According to r2SCAN meta-GGA, CsSc2Hf5N8 in R-3m has a conventional cell volume (hexagonal axes, 48 atoms) of 617.8 Å³.
According to DFT (PBEsol), Bi1 Ca2 Mg1 N1 in P4/mmm has a conventional cell volume (Z = 1) of 104.1 Å³.
At the r2SCAN meta-GGA level, La2Sc5Zr3C2N8 in Cm shows a conventional cell volume of 538.4 Å³ and a number of formula units Z of 2.
According to r2SCAN meta-GGA, Mo3 Ta4 in R3m has a conventional cell volume (hexagonal axes) of 353.7 Å³ and a number of formula units Z of 3.